Calculated properties

Q: What does PET-OMAD-S (machine-learned potential) give for Y2Al3In3N8 in Cmm2, orthorhombic?
A: The unit-cell volume is 444.9 Å³, the number of atoms in the cell is 32 and the volume per atom is 13.90 Å³.

Task: estimate the PET-OMAD-S (machine-learned potential) result for CuAgO in Cmme, orthorhombic.
Answer: cell volume 178.1 Å³ and number of atoms in the cell 12

Q: What does PET-OMAD-S (machine-learned potential) give for Cs2AgBiI4Br2 in I4/mmm?
A: The unit cell volume (Z = 2) is 797.5 Å³ and the volume per atom is 39.88 Å³.

Q: What does r2SCAN+U give for Y2Ni2O5 in P2_1, monoclinic?
A: The cell volume V is 223.6 Å³ and the number of atoms in the cell is 18.

Q: What does r2SCAN+D3(BJ)+SOC give for Ag2ZnSnS4 in I-42m?
A: The cell volume is 360.1 Å³, the number of atoms in the cell is 16 and the volume per atom is 22.51 Å³.

Task: estimate the DFT (PBEsol) result for Ca3SrTa2O9 in P-3m1.
Answer: cell volume (15 atoms) 223.1 Å³

Q: What does EAM (force field) give for Co2Pd4NiPt in Pm, monoclinic?
A: The cell volume is 107.4 Å³ and the number of formula units Z is 1.

Task: estimate the DFT (LDA) result for PdPtS2 in I4_122, tetragonal.
Answer: cell volume V (16 atoms) 286.2 Å³